First-principles data

HSE06 + spin-orbit coupling gives electrons in the conduction band of half-Heusler ThRhSb a thermoelectric power (TEP) at 600 K with doping of 1e+18 per cubic centimetre of -632 uV/K, a thermoelectric power (TEP) at 600 K with doping of 1e+19 per cubic centimetre of -434 uV/K, a thermoelectric power (TEP) at 600 K with doping of 1e+20 per cubic centimetre of -244 uV/K and a thermoelectric power (TEP) at 600 K with doping of 1e+21 per cubic centimetre of -96 uV/K.
r2SCAN + spin-orbit coupling predicts that holes in LaAl3(BO3)4 in R32 has a thermoelectric power (TEP) at 600 K with doping of 1e+18 per cubic centimetre of 703 uV/K, a thermoelectric power (TEP) at 600 K with doping of 1e+19 per cubic centimetre of 505 uV/K, a thermoelectric power (TEP) at 600 K with doping of 1e+20 per cubic centimetre of 310 uV/K and a thermoelectric power (TEP) at 600 K with doping of 1e+21 per cubic centimetre of 132 uV/K.
r2SCAN + spin-orbit coupling predicts that electrons in the conduction band of monoclinic BaS$_3$O$_9$ in No. 4 (remark: The electrons are so heavy that they may hop rather than move in bands, which the calculation assumes) has a thermoelectric power (TEP) at 600 K with doping of 1e+18 per cubic centimetre of -766 uV/K, a thermoelectric power (TEP) at 600 K with doping of 1e+19 per cubic centimetre of -568 uV/K, a thermoelectric power (TEP) at 600 K with doping of 1e+20 per cubic centimetre of -369 uV/K and a thermoelectric power (TEP) at 600 K with doping of 1e+21 per cubic centimetre of -164 uV/K.
HSE06 + spin-orbit coupling gives holes in W3Se2S4 in P3m1 a thermoelectric power (TEP) at 600 K with doping of 1e+18 per cubic centimetre of 494 uV/K, a thermoelectric power (TEP) at 600 K with doping of 1e+19 per cubic centimetre of 296 uV/K, a thermoelectric power (TEP) at 600 K with doping of 1e+20 per cubic centimetre of 110 uV/K and a thermoelectric power (TEP) at 600 K with doping of 1e+21 per cubic centimetre of 55 uV/K.
r2SCAN + spin-orbit coupling predicts that positive charge carriers (holes) in tetragonal PtS in No. 84 (remark: The undoped crystal's own electrons and holes change the coefficient by 10 μV/K or more up to 10¹⁹ per cm³ at 600 K and up to 10²⁰ at 900 K, and the second set's often at heavier doping and lower temperature too. Those values, of which some even have their sign reversed, hang on the gap, and on giving electrons and holes the same relaxation time. r2SCAN usually makes a gap too narrow. HSE06 gives these bands a gap of 1.19 eV) has a thermoelectric power (TEP) at 600 K with doping of 1e+18 per cubic centimetre of -29 uV/K, a thermoelectric power (TEP) at 600 K with doping of 1e+19 per cubic centimetre of 385 uV/K, a thermoelectric power (TEP) at 600 K with doping of 1e+20 per cubic centimetre of 379 uV/K and a thermoelectric power (TEP) at 600 K with doping of 1e+21 per cubic centimetre of 190 uV/K.
HSE06 + spin-orbit coupling predicts that holes in LaGeBO5 in P31 has a thermoelectric power (TEP) at 600 K with doping of 1e+18 per cubic centimetre of 747 uV/K, a thermoelectric power (TEP) at 600 K with doping of 1e+19 per cubic centimetre of 548 uV/K, a thermoelectric power (TEP) at 600 K with doping of 1e+20 per cubic centimetre of 349 uV/K and a thermoelectric power (TEP) at 600 K with doping of 1e+21 per cubic centimetre of 140 uV/K.
r2SCAN + spin-orbit coupling gives electrons in the conduction band of orthorhombic CuPSe in No. 62 (remark: The undoped crystal's own electrons and holes change the coefficient by 10 μV/K or more up to 10²¹ per cm³ at 300 K, up to 10²¹ at 600 K and up to 10²¹ at 900 K, and the second set's often at heavier doping and lower temperature too. Those values hang on the overlap, and on giving electrons and holes the same relaxation time. r2SCAN can close a real gap) a thermoelectric power (TEP) at 600 K with doping of 1e+18 per cubic centimetre of -20 uV/K, a thermoelectric power (TEP) at 600 K with doping of 1e+19 per cubic centimetre of -21 uV/K, a thermoelectric power (TEP) at 600 K with doping of 1e+20 per cubic centimetre of -24 uV/K and a thermoelectric power (TEP) at 600 K with doping of 1e+21 per cubic centimetre of -42 uV/K.
r2SCAN + spin-orbit coupling predicts that holes in PtAs2 in Pa-3 (remark: The undoped crystal's own electrons and holes change the coefficient by 10 μV/K or more up to 10¹⁹ per cm³ at 600 K and up to 10¹⁹ at 900 K, and the second set's often at heavier doping and lower temperature too. Those values hang on the gap, and on giving electrons and holes the same relaxation time. r2SCAN usually makes a gap too narrow. HSE06 gives these bands a gap of 0.64 eV) has a thermoelectric power (TEP) at 600 K with doping of 1e+18 per cubic centimetre of 176 uV/K, a thermoelectric power (TEP) at 600 K with doping of 1e+19 per cubic centimetre of 406 uV/K, a thermoelectric power (TEP) at 600 K with doping of 1e+20 per cubic centimetre of 234 uV/K and a thermoelectric power (TEP) at 600 K with doping of 1e+21 per cubic centimetre of 89 uV/K.
HSE06 + spin-orbit coupling gives positive charge carriers (holes) in monoclinic ordered Hg$_{0.5}$Zn$_{0.5}$Te in No. 8 a thermoelectric power (TEP) at 600 K with doping of 1e+18 per cubic centimetre of 515 uV/K, a thermoelectric power (TEP) at 600 K with doping of 1e+19 per cubic centimetre of 324 uV/K, a thermoelectric power (TEP) at 600 K with doping of 1e+20 per cubic centimetre of 160 uV/K and a thermoelectric power (TEP) at 600 K with doping of 1e+21 per cubic centimetre of 53 uV/K.
HSE06 + spin-orbit coupling predicts that electrons in Ga2SiSe in I-42d has a thermoelectric power (TEP) at 600 K with doping of 1e+18 per cubic centimetre of -589 uV/K, a thermoelectric power (TEP) at 600 K with doping of 1e+19 per cubic centimetre of -393 uV/K, a thermoelectric power (TEP) at 600 K with doping of 1e+20 per cubic centimetre of -213 uV/K and a thermoelectric power (TEP) at 600 K with doping of 1e+21 per cubic centimetre of -89 uV/K.
HSE06 + spin-orbit coupling gives electrons in the conduction band of orthorhombic BaSn$_2$IF$_5$ in No. 51 a thermoelectric power (TEP) at 600 K with doping of 1e+18 per cubic centimetre of -528 uV/K, a thermoelectric power (TEP) at 600 K with doping of 1e+19 per cubic centimetre of -334 uV/K, a thermoelectric power (TEP) at 600 K with doping of 1e+20 per cubic centimetre of -174 uV/K and a thermoelectric power (TEP) at 600 K with doping of 1e+21 per cubic centimetre of -100 uV/K.
HSE06 + spin-orbit coupling gives electrons in the conduction band of monoclinic SiPN$_3$ in No. 4 a thermoelectric power (TEP) at 600 K with doping of 1e+18 per cubic centimetre of -676 uV/K, a thermoelectric power (TEP) at 600 K with doping of 1e+19 per cubic centimetre of -478 uV/K, a thermoelectric power (TEP) at 600 K with doping of 1e+20 per cubic centimetre of -283 uV/K and a thermoelectric power (TEP) at 600 K with doping of 1e+21 per cubic centimetre of -125 uV/K.
r2SCAN + spin-orbit coupling predicts that electrons in the conduction band of fergusonite LuNbO$_4$ in No. 15 has a thermoelectric power (TEP) at 600 K with doping of 1e+18 per cubic centimetre of -794 uV/K, a thermoelectric power (TEP) at 600 K with doping of 1e+19 per cubic centimetre of -596 uV/K, a thermoelectric power (TEP) at 600 K with doping of 1e+20 per cubic centimetre of -399 uV/K and a thermoelectric power (TEP) at 600 K with doping of 1e+21 per cubic centimetre of -210 uV/K.
r2SCAN + spin-orbit coupling gives electrons in the conduction band of cubic Sr$_2$AlSbO$_6$ in No. 225 a thermoelectric power (TEP) at 600 K with doping of 1e+18 per cubic centimetre of -441 uV/K, a thermoelectric power (TEP) at 600 K with doping of 1e+19 per cubic centimetre of -248 uV/K and a thermoelectric power (TEP) at 600 K with doping of 1e+20 per cubic centimetre of -90 uV/K.
HSE06 + spin-orbit coupling predicts that electrons in the conduction band of monoclinic Sr$_3$Si$_2$As$_4$ in No. 15 has a thermoelectric power (TEP) at 600 K with doping of 1e+18 per cubic centimetre of -552 uV/K, a thermoelectric power (TEP) at 600 K with doping of 1e+19 per cubic centimetre of -357 uV/K, a thermoelectric power (TEP) at 600 K with doping of 1e+20 per cubic centimetre of -186 uV/K and a thermoelectric power (TEP) at 600 K with doping of 1e+21 per cubic centimetre of -62 uV/K.
r2SCAN + spin-orbit coupling predicts that positive charge carriers (holes) in cubic ordered Mg$_{0.25}$Hg$_{0.75}$S in No. 215 (remark: The undoped crystal's own electrons and holes change the coefficient by 10 μV/K or more up to 10¹⁹ per cm³ at 900 K, and the second set's often at heavier doping and lower temperature too. Those values hang on the gap, and on giving electrons and holes the same relaxation time. r2SCAN usually makes a gap too narrow. HSE06 gives these bands a gap of 1.36 eV) has a thermoelectric power (TEP) at 600 K with doping of 1e+18 per cubic centimetre of 706 uV/K, a thermoelectric power (TEP) at 600 K with doping of 1e+19 per cubic centimetre of 511 uV/K, a thermoelectric power (TEP) at 600 K with doping of 1e+20 per cubic centimetre of 315 uV/K and a thermoelectric power (TEP) at 600 K with doping of 1e+21 per cubic centimetre of 135 uV/K.